DFT results

YTa7O19 (yttrium heptatantalate) (#188), temperature: 300 by Boltzmann equation in r2SCAN => mean width of the phonons, as a share of their frequency, in r2SCAN at 300 K 4.5 %, share of the lattice thermal conductivity that is tunnelling between modes at 300 K by the Boltzmann equation in r2SCAN 33.89 %